Within r2SCAN+rVV10, C10H16N2O4 (space group P21/c) is found to have an electron mass (along b) of 1.3 m_e and an electron mass (along a) of 1.6 m_e.

Within r2SCAN, YTiMoIr2 (space group I-4m2) is found to have a density of states within about 0.2 eV of the Fermi level of 0.642 states/eV per atom, a Drude plasma energy (mean over directions) of 3.800 eV, a Drude plasma energy (in the basal plane) of 4.050 eV, a Drude plasma energy (along c) of 3.243 eV, a resistivity times mean free path, ρλ (mean over directions) of 14.04 10⁻¹⁶ Ω m² and a resistivity times mean free path, ρλ (in the basal plane) of 12.43 10⁻¹⁶ Ω m².